Simulation summary

1. ZnMgSe2 in Pmc2_1: r²SCAN+rVV10 hole effective mass along the a axis 1.1 mₑ, hole effective mass along [001] 1.6 mₑ, mh* along b 1.7 mₑ
2. MnCN2 in P6_3/mmc: DFT-PBEsol (remark: not the ground state; without LO-TO splitting) highest Γ-point phonon frequency 2125 cm-1
3. Hg4CdSTe4 in Imm2: DFT (LDA) softest optical mode frequency at q = 0 (negative if unstable) 15.00 cm-1
4. α-V2Pb3O8: GW (G₀W₀@r²SCAN) calculated smallest valence-to-conduction band separation at the same k-point 4.60 eV, quasiparticle weight at the valence band maximum 0.76, QP renormalization factor Z_CBM 0.74, bandgap calculated with spin–orbit coupling (SOC) 4.43 eV, calculated minimum vertical band gap in the presence of SOC 4.49 eV
5. Zn3HgCd2Se6 in P3m1: Stillinger-Weber (force field) softest optical mode frequency at q = 0 (negative if unstable) 27.44 cm-1
6. Sn3Ca2O8 in P6_3mc: DFT-r2SCAN powder SHG coefficient 0.86 pm/V, largest second-harmonic generation d coefficient for all-parallel polarisations 2.10 pm/V, Miller's ratio 0.058 pm/V
7. CaTiIrO6 in P-31c: DFT-r2SCAN avg. Bader vol. (Ca) 12.2 Å3, avg. Bader vol. (Ti) 6.8 Å3, avg. Bader vol. (Ir) 10.6 Å3, avg. Bader vol. (O) 14.0 Å3
8. AlAuS2 in R-3m, (0001) biaxial strain, ε = +2%: PET-MAD-S 1.6 (machine-learned potential) strain energy Es 6.601 meV per atom, average of the two in-plane principal stresses (tension taken as positive) 2.623 GPa